Calculations on Au₃In₂Bi₂ (space group C2/m) with r2SCAN+rVV10 yield an optical absorption per unit volume of a small spherical particle in water between 400 and 700 nm of 12 μm²/μm³ and an optical absorption per unit volume of a small spherical particle in water between 700 and 1350 nm of 2.4 μm²/μm³. With r2SCAN, we obtain for In₅S₈ (space group F4̄3m) an optical absorption per unit volume of a small spherical particle in water between 400 and 700 nm of 2.7 μm²/μm³ and an optical absorption per unit volume of a small spherical particle in water between 700 and 1350 nm of 2.7 μm²/μm³. Calculations on LaPd₆P₄ (space group P6̄m2) with r2SCAN yield an optical absorption per unit volume of a small spherical particle in water between 400 and 700 nm of 18 μm²/μm³ and an optical absorption per unit volume of a small spherical particle in water between 700 and 1350 nm of 6.9 μm²/μm³. With r2SCAN, we obtain for U₄Re₇Si₆ (space group Im3̄m) an optical absorption per unit volume of a small spherical particle in water between 400 and 700 nm of 9.5 μm²/μm³ and an optical absorption per unit volume of a small spherical particle in water between 700 and 1350 nm of 3.0 μm²/μm³. With r2SCAN, we obtain for SmCuCd (space group P6̄2m) an optical absorption per unit volume of a small spherical particle in water between 400 and 700 nm of 20 μm²/μm³ and an optical absorption per unit volume of a small spherical particle in water between 700 and 1350 nm of 7.2 μm²/μm³. Calculations on V5Cr4Ru (space group P4/mmm) with r2SCAN yield an optical absorption per unit volume of a small spherical particle in water between 400 and 700 nm of 6.9 μm²/μm³ and an optical absorption per unit volume of a small spherical particle in water between 700 and 1350 nm of 4.6 μm²/μm³. Calculations on IrPdIn₂ (space group P4/mmm) with r2SCAN yield an optical absorption per unit volume of a small spherical particle in water between 400 and 700 nm of 21 μm²/μm³ and an optical absorption per unit volume of a small spherical particle in water between 700 and 1350 nm of 7.7 μm²/μm³. Calculations on Mg₄In₁₀Ga (space group I4/m) with r2SCAN yield an optical absorption per unit volume of a small spherical particle in water between 400 and 700 nm of 10 μm²/μm³ and an optical absorption per unit volume of a small spherical particle in water between 700 and 1350 nm of 1.6 μm²/μm³. With r2SCAN, we obtain for Ta₂VRh₉ (space group P4/mmm) an optical absorption per unit volume of a small spherical particle in water between 400 and 700 nm of 7.2 μm²/μm³ and an optical absorption per unit volume of a small spherical particle in water between 700 and 1350 nm of 2.6 μm²/μm³. Calculations on Sr₆PdPt (space group Amm2) with r2SCAN+rVV10 yield an optical absorption per unit volume of a small spherical particle in water between 400 and 700 nm of 45 μm²/μm³ and an optical absorption per unit volume of a small spherical particle in water between 700 and 1350 nm of 7.7 μm²/μm³. With r2SCAN, we obtain for Sc2ZrZn3 (space group P4/mmm) an optical absorption per unit volume of a small spherical particle in water between 400 and 700 nm of 15 μm²/μm³ and an optical absorption per unit volume of a small spherical particle in water between 700 and 1350 nm of 5.5 μm²/μm³. With r2SCAN, we obtain for CaPt₂Al₂ (space group P4/nmm) an optical absorption per unit volume of a small spherical particle in water between 400 and 700 nm of 28 μm²/μm³ and an optical absorption per unit volume of a small spherical particle in water between 700 and 1350 nm of 3.7 μm²/μm³. Calculations on Y2AuSb4 (space group P-4m2) with r2SCAN+rVV10 yield an optical absorption per unit volume of a small spherical particle in water between 400 and 700 nm of 17 μm²/μm³ and an optical absorption per unit volume of a small spherical particle in water between 700 and 1350 nm of 6.3 μm²/μm³. With r2SCAN, we obtain for Y8GeP3Se4 (space group R-3m) an optical absorption per unit volume of a small spherical particle in water between 400 and 700 nm of 12 μm²/μm³ and an optical absorption per unit volume of a small spherical particle in water between 700 and 1350 nm of 18 μm²/μm³. Calculations on Ti₂PtGe₂ (space group C2/m) with r2SCAN yield an optical absorption per unit volume of a small spherical particle in water between 400 and 700 nm of 14 μm²/μm³ and an optical absorption per unit volume of a small spherical particle in water between 700 and 1350 nm of 4.5 μm²/μm³. Calculations on Dy₂Al (space group Pnma) with r2SCAN yield an optical absorption per unit volume of a small spherical particle in water between 400 and 700 nm of 17 μm²/μm³ and an optical absorption per unit volume of a small spherical particle in water between 700 and 1350 nm of 5.3 μm²/μm³. With r2SCAN, we obtain for Sr₂MgRh₄P₃ (space group P4̄m2) an optical absorption per unit volume of a small spherical particle in water between 400 and 700 nm of 20 μm²/μm³ and an optical absorption per unit volume of a small spherical particle in water between 700 and 1350 nm of 5.8 μm²/μm³. Calculations on Zr₂InN MAX phase with r2SCAN yield an optical absorption per unit volume of a small spherical particle in water between 400 and 700 nm of 15 μm²/μm³ and an optical absorption per unit volume of a small spherical particle in water between 700 and 1350 nm of 4.8 μm²/μm³.